Computed values

* Sr₄Ga₃Ge(001) slab in Pmm2, #25: RPBE DFT-RPBE adsorption energy E_ads of N -0.14 eV